| formula | space group | method | daylight transmittance of a 10 nm film [%] | spectral extent of optical hyperbolicity [eV] | mean imaginary part of the interband dielectric function from 800 to 2500 nm |
|---|---|---|---|---|---|
| Y₄CNS₂ | P-3m1, trigonal | DFT-r2SCAN | 53 | 0.22 | 3.3 |
| NiTe | R-3m, rhombohedral | r²SCAN+rVV10 | 45 | 0.02 | 31 |
| Ra₄TeI₅ | Immm, orthorhombic | r²SCAN+rVV10 | 95 | 0.59 | 2.4 |
| Tl₂Cs₃Br₇ | I4/mmm, tetragonal | r²SCAN+rVV10 | 83 | 0.40 | 1.3 |